DFT results

crystal; space group; system; theory; remark; result
DyNiSn; Pnma; -; r2SCAN; -; "electrons per atom (filled shells, Dy 5d) 2.2; band centre from the Fermi level (filled shells, Dy 5d) -2.36 eV; electrons per atom (filled shells, Ni 3d) 8.9; band centre from the Fermi level (filled shells, Ni 3d) -1.70 eV; electrons per atom (filled shells, Sn 5s) 1.3; band centre from the Fermi level (filled shells, Sn 5s) -7.87 eV"
NbMnPd4; C2/m; -; r2SCAN; -; "nearest neighbours (Mn–Pd) 2.71 Å; nearest neighbours (Nb–Pd) 2.77 Å"
Sr2Pt3AuZn4; P-4m2; -; r2SCAN; -; "colour CIELAB (L*) 84; colour CIELAB (a*) -1; colour CIELAB (b*) 11; colour CIELAB (C*) 11"
CaRhAl4Si2; P4/mmm; -; r2SCAN; -; "wavelength (dip in reflectance) 430 nm; reflectance (dip in reflectance) 50 %"
MgMnVS4; Imm2; -; HSE06; -; theoretical band gap 0.00 eV
tetragonal Ti5Se4(100)/cubic SiGe(110) interface; -; -; r2SCAN+rVV10; this method failed a lab check: work of separation; work of separation 1.17 J/m²
Hf3O3N2; Cmcm; native hafnium interstitial; r2SCAN with HSE06 band edges; further charges may be stable; "transition level above valence band (+1/0) 3.35 eV; transition level below conduction band (+1/0) 1.23 eV"
V3N2; R-3c; -; r2SCAN; -; "colour CIELAB (L*) 80; colour CIELAB (a*) 2; colour CIELAB (b*) 1; colour CIELAB (C*) 2"
BaN2Br2; P-3m1; -; r2SCAN+rVV10; -; mean electron mass 2.60 electron masses
fluorite thorium oxide; -; -; r2SCAN; -; "vibrational free energy (50 K) 56 meV/atom; vibrational free energy (100 K) 54 meV/atom; vibrational free energy (200 K) 43 meV/atom; vibrational free energy (298 K) 24 meV/atom; vibrational free energy (600 K) -72 meV/atom; vibrational free energy (1000 K) -256 meV/atom"
Sc4Ni3Rh; Pmmm; -; r2SCAN; -; "elastic constant (C11) 198 GPa; elastic constant (C12) 88.2 GPa; elastic constant (C13) 87.5 GPa; elastic constant (C22) 197 GPa; elastic constant (C23) 87.3 GPa; elastic constant (C33) 195 GPa"
PdPt3Th2Se8; P-1; -; r2SCAN+rVV10 with the gap of HSE06, with independent particles; -; "film's extinction coefficient k at 248 nm 1.75; film's refractive index n at 248 nm 2.71"